First-principles data

1. WHf3S6Se2 in C2/m, monoclinic: rev-vdW-DF2 cell volume V (24 atoms) 513.8 Å³
2. tungsten mononitride in P63/mmc, hexagonal: LDA cell volume V 39.04 Å³, number of atoms in the cell 4, volume per atom 9.759 Å³